{"compound": "Sr2Rh4SbAs3", "space_group": "P-4m2", "method": "r²SCAN", "cell volume [Å³]": 195.7, "number of formula units Z": 1}